{"formula": "cubic SrLu₂O₄", "sg": "Fd3̄m, cubic", "xc": "an optimally tuned hybrid (PBE-based)", "tuned share of exact exchange at short range [%]": 28.7, "spread of the Wannier function that it's tuned on [Å²]": 1.24}
{"formula": "triclinic K₂Na₂Se₃S₃", "sg": "P1, triclinic", "xc": "an optimally tuned hybrid (PBE-based)", "tuned share of exact exchange at short range [%]": 35.2, "spread of the Wannier function that it's tuned on [Å²]": 4.06}
{"formula": "Mg3Si2Te6", "sg": "P-31c", "xc": "an optimally tuned hybrid (PBE-based)", "tuned share of exact exchange at short range [%]": 37.4, "spread of the Wannier function that it's tuned on [Å²]": 3.23}
{"formula": "tetragonal BaO₂", "xc": "an optimally tuned hybrid (PBE-based)", "tuned share of exact exchange at short range [%]": 34.4, "spread of the Wannier function that it's tuned on [Å²]": 1.78}
{"formula": "monoclinic LiMg₃GaO₅", "sg": "Cm, monoclinic", "xc": "an optimally tuned hybrid (PBE-based)", "tuned share of exact exchange at short range [%]": 31.6, "spread of the Wannier function that it's tuned on [Å²]": 0.90}
{"formula": "β-PbO", "sg": "Pbcm", "xc": "an optimally tuned hybrid (PBE-based)", "tuned share of exact exchange at short range [%]": 16.3, "spread of the Wannier function that it's tuned on [Å²]": 1.67}
{"formula": "orthorhombic K₂PtP₂", "sg": "Cmcm, orthorhombic", "xc": "an optimally tuned hybrid (PBE-based)", "tuned share of exact exchange at short range [%]": 19.6, "spread of the Wannier function that it's tuned on [Å²]": 1.33}
{"formula": "tetragonal MgIn₂S₄", "sg": "I4̄, tetragonal", "xc": "an optimally tuned hybrid (PBE-based)", "tuned share of exact exchange at short range [%]": 31.4, "spread of the Wannier function that it's tuned on [Å²]": 1.93}